{"formula": "CuAlSeS", "sg": "I212121, no. 24", "case": "for T = 300 K", "xc": "DFT-r2SCAN", "size of cubic forces relative to harmonic forces in per cent for classical thermal motion": 20, "percentage share of four-phonon interactions in the scattering of heat-conducting phonons": 13, "percentage contribution of tunneling to thermal conductivity": 2}
{"formula": "Na2Si2O5", "sg": "P21/c, no. 14", "case": "for T = 600 K", "xc": "DFT-r2SCAN", "size of cubic forces relative to harmonic forces in per cent for classical thermal motion": 20, "percentage share of four-phonon interactions in the scattering of heat-conducting phonons": 19, "percentage contribution of tunneling to thermal conductivity": 35}
{"formula": "CsKSiSeS2", "sg": "C2/m", "case": "at 300 K", "xc": "r2SCAN+rVV10", "size of cubic forces relative to harmonic forces in per cent for classical thermal motion": 20, "percentage share of four-phonon interactions in the scattering of heat-conducting phonons": 22, "percentage contribution of tunneling to thermal conductivity": 17}
{"formula": "EuAl3(BO3)4", "sg": "C2, no. 5", "case": "for T = 300 K", "xc": "DFT-r2SCAN", "size of cubic forces relative to harmonic forces in per cent for classical thermal motion": 12, "percentage share of four-phonon interactions in the scattering of heat-conducting phonons": 5, "percentage contribution of tunneling to thermal conductivity": 12}
{"formula": "Sr4AlTaO8", "sg": "Cmmm", "case": "at 300 K", "xc": "DFT-r2SCAN", "size of cubic forces relative to harmonic forces in per cent for classical thermal motion": 14, "percentage share of four-phonon interactions in the scattering of heat-conducting phonons": 10, "percentage contribution of tunneling to thermal conductivity": 8}
{"formula": "CuIrF6 (copper iridium fluoride)", "sg": "P-1, no. 2", "case": "for T = 300 K", "xc": "DFT-r2SCAN", "size of cubic forces relative to harmonic forces in per cent for classical thermal motion": 18, "percentage share of four-phonon interactions in the scattering of heat-conducting phonons": 9, "percentage contribution of tunneling to thermal conductivity": 5}
{"formula": "KGa(SeO3)2", "sg": "Pnma", "case": "at 300 K", "xc": "DFT-r2SCAN", "size of cubic forces relative to harmonic forces in per cent for classical thermal motion": 16, "percentage share of four-phonon interactions in the scattering of heat-conducting phonons": 21, "percentage contribution of tunneling to thermal conductivity": 23}
{"formula": "Mg2C3 (magnesium carbide)", "sg": "C2/m, no. 12", "case": "for T = 600 K", "xc": "DFT-r2SCAN", "size of cubic forces relative to harmonic forces in per cent for classical thermal motion": 23, "percentage share of four-phonon interactions in the scattering of heat-conducting phonons": 18, "percentage contribution of tunneling to thermal conductivity": 8}
{"formula": "K4Y3SbSe8", "sg": "R-3m", "case": "at 600 K", "xc": "r2SCAN+rVV10", "size of cubic forces relative to harmonic forces in per cent for classical thermal motion": 27, "percentage share of four-phonon interactions in the scattering of heat-conducting phonons": 17}
{"formula": "La2ZnNiO6 (lanthanum zinc nickel oxide)", "sg": "R-3, no. 148", "case": "for T = 300 K", "xc": "r2SCAN+U", "size of cubic forces relative to harmonic forces in per cent for classical thermal motion": 15, "percentage share of four-phonon interactions in the scattering of heat-conducting phonons": 16, "percentage contribution of tunneling to thermal conductivity": 17}
{"formula": "AgGa(SeO4)2", "sg": "C2/m, no. 12", "case": "for T = 300 K", "xc": "DFT-r2SCAN", "size of cubic forces relative to harmonic forces in per cent for classical thermal motion": 16}
{"formula": "Zn4Be3Si3O12S", "sg": "P-43n, no. 218", "case": "for T = 300 K", "xc": "DFT-r2SCAN", "size of cubic forces relative to harmonic forces in per cent for classical thermal motion": 14, "percentage share of four-phonon interactions in the scattering of heat-conducting phonons": 5, "percentage contribution of tunneling to thermal conductivity": 3}